Calculated properties

DFT-r2SCAN predicts that LaSc2Ag2 [P4/mbm] has a density of states at the Fermi level of 0.65 per eV per atom. DFT-r2SCAN predicts that Y5Sc5Si6 [Amm2] has a density of states at the Fermi level of 0.58 per eV per atom. DFT-r2SCAN gives DyCu4Ag [F-43m] a density of states at the Fermi level of 0.55 per eV per atom. DFT-r2SCAN predicts that the In-Ga-Bi compound In4Ga2Bi [#65] has a density of states at the Fermi level of 0.43 per eV per atom.